Calculated properties

formula & space group & case & theory & result & measured \\
\hline
BaNdV$_{2}$O$_{6}$ & Fm-3m, cubic & treated as non-magnetic & PBE & formation enthalpy -2.7 eV per atom & - \\
Al4CO4 & Cmc21 & - & HSE06 & calculated E$_{g}$ (direct) 5.31 eV & - \\
GdRe$_{4}$GeSi & Amm2, orthorhombic & - & r2SCAN & D$_{calc}$ 13.97 g/cc; decomposition energy ΔE$_{d}$ (compound minus competing phases) -8 meV/atom; cohesive energy of the solid 6.50 eV per atom; density of states at the Fermi energy 0.61 per eV per atom & - \\
1T-platinum ditelluride & - & - & PBEsol & DOS within ~0.2 eV of E$_{F}$ 0.412 states/eV per atom; mean carrier speed at the Fermi energy 5.823 10⁵ m/s; isotropic shear modulus μ (Hill approximation) 39.49 GPa; Young's modulus (Voigt–Reuss–Hill average) 99.17 GPa; elastic modulus C$_{11}$ 166.1 GPa; elastic modulus C$_{12}$ 55.17 GPa & - \\
Zr3Nb4Zn & P4/mmm & - & PBEsol with the coupling to phonons & γ 38.66 mJ/(mol K²) & - \\
SnSe2 & R-3m & - & r²SCAN+rVV10 & D$_{calc}$ 5.72 g/cc; decomposition energy ΔE$_{d}$ (compound minus competing phases) 6 meV/atom; cohesive energy of the solid 3.39 eV per atom & SnSe2 (P-3m1): cohesive energy = 3.03 eV per atom (heats of formation); SnSe2 (trigonal, P-3m1): density = 6.01 g/cm³ \\
BaPtCl$_{6}$ (barium hexachloroplatinate) & F-43m, cubic & - & r2SCAN & volume 28 Å³/atom & - \\
OsRh$_{3}$B$_{8}$ & Amm2, orthorhombic & - & LDA & longest Os–X distance (X = first-shell neighbor) 2.227 Å & - \\